{"formula": "Li6Mg2ZnSi3Te12", "sg": "I-4, tetragonal", "xc": "Meep, on r2SCAN with the gap of HSE06", "wire-grid polarizer extinction ratio at 248 nm [dB]": 55.9, "transmission of the wire grid at 248 nm [%]": 40}